Within HSE06, BeCd$_4$S$_5$ in I$\bar{4}$, no. 82 is found to have a unit cell volume of 454.4 Å³ and a number of atoms in the cell of 20.

Li$_2$AuGeTe$_4$ in I$\bar{4}$2m, no. 121 was studied in r²SCAN+rVV10, where its unit cell volume (16 atoms) equals 469.9 Å³ and its volume per atom equals 29.37 Å³.

Within r²SCAN+rVV10, RuB$_2$ in Pnma, no. 62 is found to have a unit cell volume (Z = 4) of 104.5 Å³.

Ni$_3$Cu$_7$Sn$_3$ in P6$_3$, no. 173 was studied in PBE, where its unit cell volume equals 360.1 Å³ and its number of formula units Z equals 2.

distorted rutile MoO$_2$ was studied in r²SCAN0, where its unit cell volume equals 130.9 Å³ and its number of formula units Z equals 4.

AlGa$_2$P$_2$Sb in Cm, no. 8 was studied in PBEsol (remark: doubtful: it relaxed to a cell whose proportions differ from the given one's by over 8%), where its unit cell volume (Z = 2) equals 272.7 Å³.

Within PET-OMat-S (machine-learned potential), Co$_2$Ag$_3$Al$_3$ in P4/mmm, no. 123 is found to have a unit cell volume of 116.8 Å³, a number of atoms in the cell of 8 and a volume per atom of 14.61 Å³.

ReW$_3$O$_{12}$ in Im$\bar{3}$m, no. 229 was studied in PET-OMat-S (machine-learned potential), where its unit cell volume equals 455.1 Å³ and its number of atoms in the cell equals 32.

Within r2SCAN, heideite (FeTi$_2$S$_4$) is found to have a unit cell volume (14 atoms) of 237.0 Å³ and a volume per atom of 16.93 Å³.

Within r²SCAN+rVV10, Ba$_2$LaInSe$_5$ in Cmc2$_1$, no. 36 is found to have a unit cell volume of 1112 Å³ and a number of atoms in the cell of 36.

Mg2Sc2Zr in I4/mmm was studied in r²SCAN+SOC, where its unit cell volume equals 235.0 Å³ and its number of atoms in the cell equals 10.

HfTa2NbC4 in Pmmm was studied in r2SCAN, where its unit cell volume equals 91.51 Å³ and its number of formula units Z equals 1.